DFT results

Ti6ZnAl (space group Pm-3) was studied in PBEsol, where its Poisson's ratio (Hill average) equals 0.261, its longitudinal speed of sound in a polycrystal equals 6.521 km/s, its transverse speed of sound in a polycrystal equals 3.710 km/s and its elastic Debye temperature equals 489.0 K. Within PBEsol, half-Heusler ScNiBi is found to have a Poisson's ratio (Hill average) of 0.252, a longitudinal speed of sound in a polycrystal of 4.518 km/s, a transverse speed of sound in a polycrystal of 2.601 km/s and an elastic Debye temperature of 319.2 K. cubic intermetallic LaRu (space group Pm-3m) was studied in HSE06, where its Poisson's ratio (Hill average) equals 0.350, its longitudinal speed of sound in a polycrystal equals 3.981 km/s, its transverse speed of sound in a polycrystal equals 1.912 km/s and its elastic Debye temperature equals 227.5 K. Within PBEsol, LiSbF6 (space group Fm-3m) is found to have a Poisson's ratio (Hill average) of 0.284, a longitudinal speed of sound in a polycrystal of 3.895 km/s, a transverse speed of sound in a polycrystal of 2.139 km/s and an elastic Debye temperature of 286.2 K.